Computed values

Formula & Space group & Method & Calculated widest gap in the density of states around EF [eV] & Calculated energy gap between occupied and unoccupied states [eV] \\
\hline
CsKAgSb & Ama2 & DD-r2SCANH & 2.287 & 2.287 \\